Computed values

Compound & Space group & Functional & Remark & Result \\
\hline
Pb4CdSe5 & R-3m & DFT-PBEsol & - & cell volume V (hexagonal axes) 813.4 Å³; number of formula units Z 3 \\
SrPbSeO$_{6}$ & No. 149 & optB86b-vdW & - & cell volume V 130.6 Å³; number of formula units Z 1 \\
La$_{2}$LuAlO$_{6}$ & No. 14 & DFT-r2SCAN & - & cell volume V (20 atoms) 255.5 Å³ \\
HfWO$_{5}$ & No. 31 & PET-OMAD-S (machine-learned potential) & - & cell volume V 197.5 Å³; number of atoms in the cell 14; volume per atom 14.11 Å³ \\
Ta$_{3}$Ni$_{7}$ & No. 2 & r2SCAN+rVV10 & - & cell volume V 246.6 Å³; number of atoms in the cell 20 \\
AgW$_{2}$Se$_{2}$S$_{2}$I & No. 7 & r2SCAN+rVV10 & - & cell volume V (32 atoms) 742.7 Å³ \\
CaPd$_{3}$Bi$_{3}$ & No. 12 & DFT-r2SCAN & - & cell volume V 657.4 Å³; number of formula units Z 4 \\
BeMgGe2As4 & I-42m & BEEF-vdW & - & cell volume V 369.9 Å³; number of formula units Z 2 \\
PtGe$_{3}$S$_{4}$Se$_{2}$Te$_{2}$ & No. 1 & BEEF-vdW & - & cell volume V 295.6 Å³; number of atoms in the cell 12 \\
W$_{6}$Ge$_{2}$P & No. 189 & DFT-PBEsol & - & cell volume V (9 atoms) 132.4 Å³ \\
NiZnAl$_{2}$ & No. 225 & DFT-r2SCAN & - & cell volume V (Z = 4) 208.6 Å³ \\
CaZr$_{2}$SeO$_{8}$ & No. 65 & DFT-HSE06 & - & cell volume V 287.8 Å³; number of atoms in the cell 24 \\
TiNbO4 & Cmmm & DFT-r2SCAN & - & cell volume V 133.3 Å³; number of atoms in the cell 12 \\
CsOsF$_{6}$ (cesium hexafluoroosmate(V)) & No. 148 & DFT-r2SCAN & doubtful: two programs disagree under PBEsol & cell volume V (hexagonal axes) 427.6 Å³; number of atoms in the cell 24 \\
MgPbSe$_{2}$ & No. 123 & DFT (LDA) & - & cell volume V (Z = 1) 96.95 Å³ \\
Ir$_{2}$PtNi & No. 119 & DFT (LDA) & - & cell volume V 106.2 Å³; number of formula units Z 2 \\
Fe$_{2}$Ni$_{2}$Pt & No. 83 & DFT-PBE & - & cell volume V 123.8 Å³; number of atoms in the cell 10 \\
GeSi$_{7}$ & No. 25 & GFN1-xTB (tight binding) & - & cell volume V 178.2 Å³; number of formula units Z 1; volume per atom 22.28 Å³ \\
Ti2Ag & I4/mmm & DFT-PBEsol & - & cell volume V 99.60 Å³; number of formula units Z 2 \\
Y(SeO3)F & P21/c & r2SCAN+rVV10 & - & cell volume V (Z = 4) 317.8 Å³ \\
IrSnSe & P21/c & DFT-r2SCAN & - & cell volume V (12 atoms) 244.5 Å³ \\
K$_{3}$RbCl$_{4}$ & No. 65 & DFT-PBEsol & - & cell volume V 505.5 Å³; number of formula units Z 2 \\
VFe14Ge & Cmmm & DFT-r2SCAN & - & cell volume V (Z = 2) 381.1 Å³ \\
Mo$_{3}$Si$_{5}$B & No. 63 & DFT-r2SCAN & - & cell volume V 451.1 Å³; number of atoms in the cell 36; volume per atom 12.53 Å³ \\
scheelite-type lutetium orthovanadate & No. 88 & DFT-PBEsol & - & cell volume V (Z = 4) 268.6 Å³; volume per atom 11.19 Å³ \\
Ag$_{8}$Cd$_{16}$Al$_{7}$SbS$_{32}$ & No. 121 & r2SCANh & - & cell volume V 3018 Å³; number of atoms in the cell 128 \\
Al$_{8}$Si$_{15}$As$_{9}$ & No. 156 & DFT-r2SCAN & - & cell volume V 1388 Å³; number of formula units Z 2 \\
FeRh4Si2 & R-3m & DFT-r2SCAN & - & cell volume V (hexagonal axes) 286.2 Å³; number of atoms in the cell 21 \\
Zr$_{2}$NbRh$_{5}$ & No. 55 & DFT-r2SCAN & - & cell volume V (16 atoms) 257.4 Å³; volume per atom 16.09 Å³ \\
Sc$_{4}$In$_{2}$O$_{9}$ & No. 2 & r2SCAN+rVV10 & - & cell volume V 358.5 Å³; number of atoms in the cell 30; volume per atom 11.95 Å³ \\
CsGaCrF6 & P41 & r2SCAN+rVV10 & - & cell volume V 562.3 Å³; number of atoms in the cell 36 \\
HfZrAu$_{4}$Cu$_{2}$Zn$_{4}$ & No. 12 & DFT-r2SCAN & - & cell volume V (24 atoms) 391.0 Å³ \\